DFT results

We ran r2SCAN on tetragonal Ca3Ag2Al (P4/mmm, no. 123) and found that its modulus of rigidity is 21.9 GPa, its modulus of elasticity is 55.7 GPa, its negative ratio of transverse to axial strain is 0.27, its theoretical density is 3.98 g cm⁻³, its bulk modulus −V(∂P/∂V) is 40.2 GPa and its universal anisotropic index is 0.72.